| crystal | space group | functional | remark | volume of the conventional unit cell (9 atoms) [Å³] | volume per atom [Å³] |
|---|---|---|---|---|---|
| ZrMn2O6 | P-31m | PBEsol | not the ground state | 92.17 | 10.24 |